Computed values

## MgPdCu2AuBi in Cm
DFT-PBEsol results
unit cell volume (12 atoms): 200.5 Å³

## L12 FeNi3 in Pm-3m
SevenNet-l3i5 (machine-learned potential) results
unit cell volume (4 atoms): 44.28 Å³

## BHf4N3 in #221
DFT-PBEsol results
cell volume V (Z = 1): 94.63 Å³
volume per atom: 11.83 Å³

## trigonal Te in P3221
PBE+D2 results
volume of the unit cell (3 atoms): 96.98 Å³